Computed values

[DFT-r2SCAN] hexagonal CoS2 (cobalt disulfide) (space group No. 194): total spin moment per formula unit = 1.00 μB
[DFT-r2SCAN] LuIn3 (space group Pm-3m): magnetic moment = 0.00 μB/formula unit
[SCAN] Tl2Rh2O7 (space group Fd-3m): total spin moment = 2.00 μB per formula unit
[DFT-r2SCAN] Al2MoO6 (space group P42/mnm): net magnetic moment = 0.00 μB per formula unit